ensemble Monte Carlo (on r2SCAN's valleys corrected by HSE06) run on zinc-blende boron monoarsenide (remark: with couplings borrowed from higher states) finished: fall of the electrons' velocity between the field of its maximum and twice that field = 4 %, maximum drift velocity of electrons = 1.03 10⁷ cm/s, field at which electrons reach 90% of their maximum velocity = 33 kV/cm, electron mobility along the field by Monte Carlo = 1000 cm²/(V s), mean energy of electrons at 100 kV/cm = 0.318 eV, mean velocity of electrons over their first 50 nm at 100 kV/cm = 1.45 10⁷ cm/s